Crystal & Symmetry & Theory & Conventional cell volume (12 atoms) [Å³] \\
\hline
orthorhombic TlPtK & No. 62 & r2SCAN & 313.2 \\